Simulation summary

Ba4PtO (Cmcm, No. 63) by r2SCAN meta-GGA -> shear modulus 7.4 GPa, Young's modulus 19.3 GPa, Poisson ratio 0.30, density 4.68 g/cm³, hydrostatic bulk modulus 15.2 GPa, universal anisotropy index 1.0
Zr2NiSb (Amm2, No. 38) by DFT (PBEsol) (remark: without LO-TO splitting) -> highest zone-center phonon frequency 240 cm-1
Y2PtAl (P4/mmm, No. 123) by MACE-MPA-0 (machine-learned potential) -> formation energy -0.81 eV/atom
ordered K0.5Na0.5YF4 (Pmmm, No. 47) by r2SCAN with spin–orbit coupling -> valence spin splitting 0.00 meV, valence spin splitting coefficient α 0.00 eV Å, conduction spin splitting 0.00 meV, conduction spin splitting coefficient α 0.00 eV Å
K3SbO3 (P2_13, No. 198) by r2SCAN+rVV10 -> density 3.37 g/cm³, energy above competing phases -78 meV/atom, cohesive energy 3.72 eV/atom
YFe6Ga6 (Immm) by r2SCAN meta-GGA -> elastic constant (C44) 50.6 GPa, elastic constant (C55) 75.5 GPa, elastic constant (C66) 56.8 GPa
Cs2KF4 (I4/mmm) by r2SCAN meta-GGA -> nearest neighbours (K–F) 2.42 Å, nearest neighbours (Cs–F) 2.81 Å
Sr2Mg5Al5 (Pmmm, No. 47) by r2SCAN meta-GGA -> mean Bader basin volume (Sr) 21.7 Å³, mean Bader basin volume (Mg) 9.7 Å³, mean Bader basin volume (Al) 37.9 Å³
FeAlB (Pmma, No. 51) by r2SCAN meta-GGA -> states at the Fermi level 0.33 per eV per atom
Ba5B4TeO14 (P4/mnc, No. 128) by r2SCAN meta-GGA -> static dielectric constant 13.1
BiInTeO6 (P-31c, No. 163) by r2SCAN meta-GGA -> quadrupole coupling size (In) 155 MHz, highest NQR line (In) 25.9 MHz, field gradient Vzz (Te) 2.98 ×10²¹ V/m², field gradient's asymmetry (Te) 0.00, field gradient Vzz (O) 10.6 ×10²¹ V/m², field gradient's asymmetry (O) 0.89
a-Hf12.5Al25O62.5, carbon replacing aluminum by HSE06 hybrid DFT (remark: this method missed its lab check; a learned potential made the glass; only 2 of 6 sites gave a value) -> standard deviation over sites of the vertical level above valence band (charge 0 to -1) 0.31 eV
TiVW (I4mm, No. 107) by DFT (PBEsol) -> volume 14.9 Å³/atom
PbGe2O6 (P321), (01-11) surface by r2SCAN meta-GGA -> surface energy 1.04 J/m2
C4H5NO3 (P2_12_12_1, No. 19) by HSE06 hybrid DFT -> calculated least direct gap 5.82 eV, calculated band gap with spin-orbit coupling 5.82 eV
K3ZrNb2O9 (P-3m1, No. 164), tantalum replacing niobium, 1/6 substitution by HSE06 hybrid DFT -> substitution energy -0.78 eV
Sc5SiSe5 (Cm), spin-orbit: if heavy by r2SCAN with the coupling to phonons -> Sommerfeld coefficient γ in r2SCAN, with any correction for spin-orbit coupling 7.73 mJ/(mol K²)
Zr2Ni3Ga (P6_3/mmc, No. 194) by r2SCAN meta-GGA -> unscreened plasma energy of free electrons 3.04 eV, least unscreened plasma energy over polarisations 2.92 eV, lowest plasmon 7.78 eV, plasmonic quality −ε1/ε2 at 633 nm 0.13, sunlight absorbed by an opaque piece 37 %, daylight through a 10 nm film 18 %
NaGaSn2F8 (P-1, No. 2) by r2SCAN meta-GGA -> volume 15.3 Å³/atom
LaNiAuGa2 (P4/nmm, No. 129) by r2SCAN meta-GGA -> mean Bader charge (La) 1.56 e, mean Bader charge (Ni) -0.72 e, mean Bader charge (Au) -0.83 e, mean Bader charge (Ga) -0.01 e
YNiF5 (C2/c, No. 15) by r2SCAN+U (remark: without LO-TO splitting) -> highest zone-center phonon frequency 563 cm-1
gadolinium vanadate (I4_1/a, No. 88) by r2SCAN meta-GGA -> electrons per atom (filled shells, Gd 5d) 1.1, band centre from the valence band top (filled shells, Gd 5d) -2.97 eV, electrons per atom (filled shells, Gd 4f) 7.1, band centre from the valence band top (filled shells, Gd 4f) -2.33 eV, electrons per atom (filled shells, V 3d) 2.9, band centre from the valence band top (filled shells, V 3d) -3.27 eV
AgCuZnGeSe4 (I-4) by DFT (PBEsol) -> lowest optical phonon at the zone centre (negative if imaginary) 41.78 cm⁻¹, mean lattice thermal conductivity at 300 K 2.390 W/(m K), lattice thermal conductivity across the c axis at 300 K 2.448 W/(m K), lattice thermal conductivity along the c axis at 300 K 2.275 W/(m K), mean lattice thermal conductivity at 300 K with a single isotope of each element 2.407 W/(m K)
C11H12N4O3S (P-1) by r2SCAN+rVV10 -> volume 9.4 Å³/atom